When Cd$_5$HgS$_4$Se$_2$ in C2, #5 is calculated with r2SCAN+D3(BJ), the unit cell volume is 539.2 Å³ and the number of formula units Z is 2. When In3Al2AsSb4 in R3m is calculated with PBEsol+D3(BJ), the cell volume V (hexagonal axes) is 903.5 Å³ and the number of atoms in the cell is 30. When CuPdTe3 in P21/m is calculated with r2SCAN+rVV10, the unit-cell volume is 491.0 Å³ and the number of formula units Z is 4. When wurtzite CdS in P63mc is calculated with PBEsol, the conventional cell volume is 99.27 Å³ and the number of formula units Z is 2. When CeRhAs in Pnma is calculated with r2SCAN+rVV10, the cell volume V is 238.9 Å³ and the number of formula units Z is 4. When HfWCSi in R3m is calculated with PBEsol, the conventional cell volume (hexagonal axes, Z = 3) is 167.9 Å³. We ran PBEsol on Rb$_2$SrZn$_2$S$_4$ in C2/m, #12 and found that its unit-cell volume is 463.2 Å³ and its number of atoms in the cell is 18. We ran r²SCAN on delta-NbN and found that its conventional cell volume is 85.79 Å³ and its number of formula units Z is 4. We ran LDA on WRu in P$\bar{6}$m2, #187 and found that its cell volume is 28.55 Å³ and its number of formula units Z is 1. When Hg$_4$ZnS$_2$Te$_3$ in R3m, #160 is calculated with r²SCAN, the unit cell volume (hexagonal axes) is 905.0 Å³ and the number of formula units Z is 3. When SnGeTe$_2$ in P4/mmm, #123 is calculated with PBE, the volume of the unit cell is 119.8 Å³, the number of formula units Z is 1 and the volume per atom is 29.95 Å³. When GeTiO4 in Cmmm is calculated with r²SCAN, the unit cell volume (12 atoms) is 118.6 Å³ and the volume per atom is 9.884 Å³. We ran r²SCAN on SrPbTi$_2$O$_6$ in P4/mmm, #123 and found that its volume of the unit cell is 120.6 Å³ and its number of atoms in the cell is 10. When CaMgInZn$_3$ in I4/mmm, #139 is calculated with HSE06, the volume of the conventional unit cell (24 atoms) is 504.3 Å³ and the volume per atom is 21.01 Å³. When InGaN2 in I-42d is calculated with r2SCAN+rVV10, the conventional cell volume is 211.5 Å³, the number of atoms in the cell is 16 and the volume per atom is 13.22 Å³. When Co in Fm-3m is calculated with PBEsol, the unit cell volume (4 atoms) is 42.02 Å³. We ran PBE on MgCd2ZnO4 in P3m1 and found that its cell volume V is 115.9 Å³ and its number of formula units Z is 1. We ran PET-OMAD-S (machine-learned potential) on In$_2$Al$_2$NAs$_3$ in R3m, #160 and found that its unit-cell volume (hexagonal axes) is 526.7 Å³ and its number of formula units Z is 3. We ran r²SCAN on Cd$_2$Pb$_3$Sn$_3$S$_8$ in Pmm2, #25 and found that its cell volume V (Z = 1) is 390.3 Å³. We ran MACE-MPA-0 (machine-learned potential) on CaB$_2$SiO$_6$ in R$\bar{3}$, #148 and found that its unit-cell volume (hexagonal axes, 30 atoms) is 290.6 Å³. We ran HSE06 on BaCoIn$_3$ in Pm$\bar{3}$m, #221 and found that its cell volume is 126.7 Å³, its number of atoms in the cell is 5 and its volume per atom is 25.34 Å³. When La3Sc2Ga3O12 in Ia-3d is calculated with r²SCAN, the cell volume is 2126 Å³ and the number of atoms in the cell is 160. We ran PET-OMat-S (machine-learned potential) on ZrTiCo$_2$Ge$_2$ in Pmn2$_1$, #31 and found that its unit cell volume is 177.5 Å³, its number of atoms in the cell is 12 and its volume per atom is 14.79 Å³. We ran HSE06 on SbGa2NAs2 in Imm2 and found that its unit cell volume (Z = 2) is 248.5 Å³ and its volume per atom is 20.71 Å³.